DFT results

Fe3Sb (Pm-3m) was studied in DFT-r2SCAN, where its unit cell volume (Z = 1) equals 57.16 Å³. Cs<sub>2</sub>Li<sub>2</sub>ZrTe<sub>4</sub> (C2/m) was studied in DFT-r2SCAN, where its unit cell volume equals 610.7 Å³ and its number of formula units Z equals 2. Hf4CoPdP2 (Pm) was studied in DFT-r2SCAN, where its unit cell volume equals 135.0 Å³, its number of formula units Z equals 1 and its volume per atom equals 16.87 Å³. Within r2SCAN+rVV10, platinum(IV) sulfide (Cmmm) is found to have a unit cell volume of 121.7 Å³ and a number of atoms in the cell of 6. AlSCl (P21/m) was studied in HSE06+D3(BJ), where its unit cell volume equals 140.1 Å³, its number of atoms in the cell equals 6 and its volume per atom equals 23.34 Å³. Mn<sub>2</sub>SiGe (P2<sub>1</sub>) was studied in DFT-PBEsol, where its unit cell volume equals 94.54 Å³, its number of formula units Z equals 2 and its volume per atom equals 11.82 Å³. MnNbO3 (R-3) was studied in DFT-r2SCAN, where its unit cell volume (hexagonal axes) equals 346.8 Å³ and its number of formula units Z equals 6. SrCu3Al5 (Cmcm) was studied in DFT-r2SCAN, where its unit cell volume equals 635.8 Å³ and its number of atoms in the cell equals 36. NaFe<sub>2</sub>Sb<sub>2</sub> (I4/mmm) was studied in DFT-PBEsol, where its unit cell volume equals 205.0 Å³ and its number of formula units Z equals 2. HfNi<sub>2</sub> (I4/mmm) was studied in DFT-r2SCAN, where its unit cell volume (Z = 2) equals 82.74 Å³. Within GFN1-xTB (tight binding), Ga<sub>3</sub>AlPAs<sub>3</sub> (Amm2) is found to have a unit cell volume of 368.2 Å³ and a number of formula units Z of 2. Within DFT-r2SCAN, Li<sub>2</sub>AgVSe<sub>4</sub> (I-4) is found to have a unit cell volume (16 atoms) of 390.2 Å³ and a volume per atom of 24.39 Å³. Within DFT-r2SCAN, Mg2RuSn (P63/mmc) is found to have a unit cell volume of 154.5 Å³ and a number of formula units Z of 2. RhAsTe (Pca2<sub>1</sub>) was studied in DFT-PBEsol, where its unit cell volume (12 atoms) equals 233.2 Å³. Within DFT-r2SCAN, Fe<sub>4</sub>Ni<sub>5</sub> (I4/mmm) is found to have a unit cell volume (Z = 2) of 200.9 Å³. Within DFT-r2SCAN, Li2LaGa2 (I4/mmm) is found to have a unit cell volume (Z = 2) of 204.1 Å³ and a volume per atom of 20.41 Å³. Within r2SCAN+U+rVV10, CdCl2-type NiCl2 (R-3m) is found to have a unit cell volume (hexagonal axes) of 179.4 Å³ and a number of formula units Z of 3. Within DFT-PBEsol, NaLiTaNbO<sub>6</sub> (R3) is found to have a unit cell volume (hexagonal axes) of 339.4 Å³ and a number of formula units Z of 3. Within DFT-PBEsol, Ni<sub>4</sub>Ag<sub>5</sub> (I4/mmm) is found to have a unit cell volume of 250.4 Å³ and a number of formula units Z of 2. Tl<sub>2</sub>I<sub>3</sub>Br (C2/m) was studied in r2SCAN+rVV10, where its unit cell volume equals 447.0 Å³, its number of formula units Z equals 2 and its volume per atom equals 37.25 Å³. PbCd<sub>3</sub>SnTe<sub>5</sub> (Cm) was studied in DFT-PBEsol, where its unit cell volume (Z = 2) equals 579.1 Å³. Within DFT-r2SCAN, GeSiO4 (P3121) is found to have a unit cell volume (18 atoms) of 234.7 Å³. Within DFT-PBEsol, α-Zr<sub>2</sub>N<sub>2</sub>S is found to have a unit cell volume (5 atoms) of 70.82 Å³. CaPdCu (Imma) was studied in SevenNet-0 (machine-learned potential), where its unit cell volume (Z = 4) equals 218.0 Å³.